DFT results

According to PET-MAD-S 1.6 (machine-learned potential), tetragonal KAgSe [P4/nmm] has a volume of the unit cell of 157.2 Å³ and a number of formula units Z of 2.